DFT-r2SCAN predicts that hexagonal BaTiS3 in P63/mmc (remark: elastically unstable) has a density of 4.02 g/cm³.
r²SCAN+rVV10 gives glassy Ta₀.₅₄Ge₀.₂₆Ti₀.₂O₂.₂₇ (remark: a learned potential made the glass) a density of 6.11 g/cm³.
r²SCAN+rVV10 gives GdHBr in R3̄m a density of 6.31 g/cm³, an energy above competing phases of -48 meV/atom, a cohesive energy of 4.12 eV/atom and a states at Fermi level of 0.11 per eV per atom.
When PtP2 (Pa-3) is measured, the density is 9.238 g/cm³ (300 K). HSE06+D3 gives PtP₂ in R3̄m a density of 8.59 g/cm³ and an energy above competing phases of 338 meV/atom.
DFT-r2SCAN predicts that Ir₄Ba₁₁O₂₄ in I4₁/a has a density of 7.02 g/cm³.
r²SCAN+rVV10 gives glassy Ge₀.₁₁Te₀.₃₉S₀.₅ (remark: a learned potential made the glass) a density of 4.088 g/cm³, a Young's modulus of 18.4 GPa, a mean coordination of 2.32, a mean bond length of 2.430 Å and a formation energy of -0.00892 eV/atom.
r²SCAN+rVV10 gives Hg₃GeO₄ in P1 a density of 8.97 g/cm³, an energy above competing phases of 58 meV/atom and a cohesive energy of 3.06 eV/atom.
r²SCAN+rVV10 gives VZnAs₂S₆ in C2 a density of 3.71 g/cm³, an energy above competing phases of 156 meV/atom and a cohesive energy of 3.56 eV/atom.